Computed values

Task: estimate the DFT-HSE06 result for TiW2C2 (Immm, #71).
Answer: θ_D from the mean sound velocity 522.0 K

Task: estimate the DFT-PBEsol result for Ag2Pb2S3 (C2/m, #12).
Answer: θ_D from the mean sound velocity 170.5 K